Computed values

## Sr2Pd2Bi3 (C2/m)
PET-MAD-S 1.6 (machine-learned potential) results
unit cell volume (Z = 2): 387.7 Å³

## HfTiZrNbO8 (P2)
DFT-PBE results
unit cell volume: 162.0 Å³
number of formula units Z: 1
volume per atom: 13.50 Å³